Simulation summary

monoclinic Ca<sub>8</sub>MgPt<sub>2</sub> (C2/m) | r²SCAN | energy above the convex hull 42 meV/atom | cohesive energy of the solid 3.15 eV atom⁻¹ | density of states at the Fermi level 0.78 per eV per atom | unenhanced Sommerfeld coefficient γ 20.2 mJ/(mol K²) | ρ 3.46 g/cm3 | formation energy per atom including spin-orbit coupling -0.431 eV atom⁻¹
monoclinic GaLaNi (C2/m) | r²SCAN | energy above the convex hull 9 meV/atom | cohesive energy of the solid 4.41 eV atom⁻¹ | density of states at the Fermi level 0.50 per eV per atom | unenhanced Sommerfeld coefficient γ 3.54 mJ/(mol K²) | ρ 7.19 g/cm3